Computed values

We ran r²SCAN on tetragonal CaPaAsO2 (space group I4mm, No. 107) and found that its E_hull is 35 meV atom⁻¹, its crystal binding energy relative to isolated atoms is 6.27 eV atom⁻¹, its crystal density is 7.13 g cm⁻³ and its formation energy per atom including spin-orbit coupling is -2.889 eV atom⁻¹. When cubic Rb2PtH6 (space group Fm-3m, No. 225) is calculated with r²SCAN, the centroid of the Rb-projected phonon DOS is 73 1/cm, the centroid of the Pt-projected phonon DOS is 92 1/cm and the centroid of the H-projected phonon DOS is 1124 1/cm. We ran r2SCAN with spin–orbit coupling on holes in Na2Sb2(C2O4)F6 (space group C2/c) and found that its Seebeck coefficient (1e+18 cm⁻³ doping, 300 K) is 667 uV/K, its Seebeck coefficient (1e+19 cm⁻³ doping, 300 K) is 469 uV/K, its Seebeck coefficient (1e+20 cm⁻³ doping, 300 K) is 271 uV/K and its Seebeck coefficient (1e+21 cm⁻³ doping, 300 K) is 91 uV/K. When tetragonal Pd4Ag3Sn (space group I4/mmm, No. 139) is calculated with r²SCAN, the Pd 4d partial density of states at the Fermi level per eV per Pd atom is 0.21, the Ag 4d partial density of states at the Fermi level per eV per Ag atom is 0.053, the Sn 5s partial density of states at the Fermi level per eV per Sn atom is 0.076 and the Sn 5p partial density of states at the Fermi level per eV per Sn atom is 0.48.